Calculated properties

YZnSbTe in R3m was studied in r2SCAN+rVV10, where its magnetic moment equals 0.00 μB/formula unit.
Within r2SCAN+rVV10, monoclinic Mg3O8V2 in C2/m is found to have a net magnetic moment of 0.00 μB per formula unit.